{"formula": "BiLa5Te4", "sg": "I4/mmm", "xc": "r²SCAN+rVV10", "minimum La–Te interatomic distance [Å]": 3.23, "minimum La–Bi interatomic distance [Å]": 3.25}
{"formula": "Fe4Al3B2", "sg": "P4/mmm", "case": "Co substituting for Fe (14-fold site), 1 in 16", "xc": "r2SCAN", "substitutional energy [eV]": -0.63}
{"formula": "AuPdRhV", "sg": "P4mm", "xc": "r2SCAN", "magnetization M [μB/atom]": 0.00}
{"formula": "Y2GeSb", "sg": "Cmcm", "xc": "r²SCAN+rVV10", "ΔEf [eV atom⁻¹]": -1.14}
{"formula": "Al2NbCu", "sg": "P4/mmm", "xc": "PBEsol", "remark": "without LO-TO splitting", "maximum zone-center phonon frequency (no LO-TO splitting) [1/cm]": 376}
{"formula": "wurtz-kesterite SnZnLi2Se4", "xc": "r2SCAN", "Froehlich coupling parameter of the electron polaron": 0.729, "binding energy of the electron polaron [meV]": 24, "effective mass of the electron polaron [m0]": 0.36, "hole–LO-phonon Fröhlich coupling αh": 1.24, "hole polaron stabilization energy [meV]": 41, "average ħω_LO [meV]": 32}
{"formula": "KAgTe", "sg": "P4/nmm", "xc": "r²SCAN+rVV10", "mean atomic volume [A^3/atom]": 29.7}
{"formula": "Nb2Ta4C5", "sg": "C2/m", "xc": "r²SCAN, harmonic", "highest r2SCAN phonon frequency [1/cm]": 696, "ω_min at cell-doubling q-points (r2SCAN, negative if imaginary) [1/cm]": 97, "ratio of the frequencies just above and just below the lowest phonon gap in r2SCAN (1 for a gapless spectrum)": 2.15, "volumetric lattice heat capacity CV/V at 298 K from r2SCAN harmonic phonons [MJ/(m³·K)]": 2.55}
{"formula": "ZnLu2S4", "sg": "Pnma", "xc": "r2SCAN", "r2SCAN-calculated ε_inf": 5.61}
{"formula": "Y3PdPt2Sn3", "sg": "P-62m", "xc": "r2SCAN", "interband part of Im ε(ω) at a photon energy of 3 eV": 17, "interband part of Im ε(ω) at a photon energy of 5 eV": 7.8}
{"formula": "Fe2Sr2LiN3", "sg": "C2/c", "case": "(010) face, 2 Sr termination above N, from the bulk band edges", "xc": "HSE06", "surface electron affinity [eV]": 0.29}
{"formula": "ScSbTe", "sg": "Pnma", "xc": "PET-OMAD-S (machine-learned potential)", "K0 [GPa]": 67}
{"formula": "CrTa2B6", "sg": "P6/mmm", "xc": "r2SCAN", "stiffness matrix element C11 [GPa]": 640, "stiffness matrix element C12 [GPa]": 110, "stiffness matrix element C13 [GPa]": 158, "stiffness matrix element C33 [GPa]": 381, "stiffness matrix element C44 [GPa]": 203}
{"formula": "rock salt CaSe", "xc": "PBE0", "electronic contribution to the dielectric constant": 4.92, "measured": "electronic permittivity = 5.1 (rock-salt)"}
{"formula": "VTaCa2O6", "sg": "P21/c", "xc": "r²SCAN+U and HSE06", "ε(0)": 23.5}
{"formula": "delafossite CuEuO2", "xc": "r²SCAN+U", "minimum Cu–O interatomic distance [Å]": 1.81, "minimum Eu–O interatomic distance [Å]": 2.34}